{"compound": "monoclinic TaS3", "system": "300 K", "method": "r²SCAN+rVV10", "remark": "metallic, and in good metals electrons carry most of the heat; the lattice part leaves out scattering by electrons, so may be too high", "a-axis phonon thermal conductivity κph [W/m·K]": 1.7, "lattice thermal conductivity along [010] [W/m·K]": 16, "LTC along the c-axis [W/m·K]": 2.9}
{"compound": "Mn2As", "space_group": "P4/nmm, tetragonal", "system": "(100) face, outermost layer Mn2As, subsurface Mn2As", "method": "DFT (r2SCAN)", "local magnetic moment of the topmost Mn atoms [μB]": 4.10}
{"compound": "NiAg2Sr2O2Se2", "space_group": "I4/mmm, tetragonal", "method": "DFT (r2SCAN)", "first-order pressure coefficient of the electronic gap [meV/GPa]": -11.1, "computed band gap volume deformation potential [eV]": 0.79, "computed dE_g^dir/d ln V [eV]": 1.00, "d ln M/d ln V": 0.10, "B [GPa]": 71.1}
{"compound": "CoCrP", "space_group": "P-62m, hexagonal", "method": "DFT (r2SCAN)", "total magnetic moment per atom [μB/atom]": 0.00}